Simulation summary

## SrPtPb (P-6m2, #187)
WC results
remark: doubtful: it includes the strain energy of another functional's geometry
formation energy: -0.58 eV per atom

## K3Cu3As2 (R-3m, #166)
HSE06 results
formation energy: -0.40 eV per atom

## Ti3Ru2Pt (P4/mmm, #123)
r2SCAN results
formation energy: -0.82 eV per atom

## AlTlP2 (I-42d, #122)
r2SCAN results
formation energy: -0.30 eV per atom

## Y2Cr4Al3C3 (C2/c, #15)
r2SCAN results
formation energy: -0.35 eV per atom

## SrCaBiAmO6 (P-1, #2)
r2SCAN results
formation energy: -2.53 eV per atom

## ZrRhBi (F-43m, #216)
r2SCAN results
formation energy: -0.84 eV per atom

## Cu3SiS4 (I-42m)
r2SCAN results
formation energy: -0.54 eV per atom

## Ba6RhPd3 (P21/c)
r2SCAN results
formation energy: -0.39 eV per atom

## CoTe (P63/mmc, #194)
r2SCAN results
formation energy: -0.04 eV per atom
observed: formation enthalpy -37.6 kJ/mol (NiAs type, 298 K)

## Ti3Rh5 (P4/mmm, #123)
PBEsol results
formation energy: -0.62 eV per atom

## Th2N2Se (P-3m1, #164)
r2SCAN results
formation energy: -2.20 eV per atom

## η-TiNi3
RPBE results
formation energy: -0.47 eV per atom
observed: formation enthalpy -140.16 kJ/mol (298 K)

## La3PtZn3 (Imm2, #44)
r2SCAN results
formation energy: -0.58 eV per atom

## Rb3CaF6 (P-1, #2)
r2SCAN results
formation energy: -2.98 eV per atom

## Hf2CoSi2 (C2/m, #12)
BEEF-vdW results
remark: doubtful: it includes the strain energy of another functional's geometry
formation energy: -0.83 eV per atom

## Mn2Rh2Co2AlGa (P-4m2), 1 + 1 superlattice
HSE06 results
remark: doubtful: it includes the strain energy of another functional's geometry
formation energy: -0.57 eV per atom

## FrRb11(OCN)11(SeCN) (P1, #1)
r2SCANh results
formation energy: -1.00 eV per atom

## LaWO4 (I41/a, #88)
optPBE-vdW results
remark: doubtful: it includes the strain energy of another functional's geometry
formation energy: -2.87 eV per atom

## Ta4AuC3 (P63/mmc, #194)
r2SCAN results
formation energy: -0.60 eV per atom

## Tl2Te (C2/c, #15)
r2SCAN+rVV10 results
formation energy: -0.34 eV per atom
observed: formation enthalpy -19.2 kcal/mol (298 K)

## ScCa2TaO6 (P4/mmm, #123)
LDA results
remark: doubtful: it includes the strain energy of another functional's geometry
formation energy: -3.55 eV per atom

## AlCrGeSe5 (P-1)
r2SCAN+rVV10 results
formation energy: -0.69 eV per atom

## Ti5Ga11 (P4mm, #99)
r2SCAN results
formation energy: -0.42 eV per atom

## FrCuCl4 (C2/c, #15)
r2SCAN+rVV10 results
formation energy: -1.21 eV per atom

## PtGe4 (P3121, #152)
r2SCAN results
formation energy: -0.06 eV per atom

## AlGa3S4I4 (Cm)
rVV10 results
formation energy: -0.87 eV per atom

## wurtzite-stannite Cu2CdGeS4
r2SCAN-L results
formation energy: -0.49 eV per atom

## Sc6AsS3 (C2/m, #12)
r2SCAN results
formation energy: -1.56 eV per atom

## β-Co, without spin polarization
r2SCAN results
formation energy: 0.50 eV per atom
observed: Co (β, fcc, Fm-3m): formation enthalpy 0.11 kcal/mol (298 K, relative to α hexagonal Co)

## InGa2As3 (Cc)
r2SCAN+rVV10 results
formation energy: -0.40 eV per atom

## La2Ir3AgGa4 (P-4m2)
r2SCAN results
formation energy: -0.69 eV per atom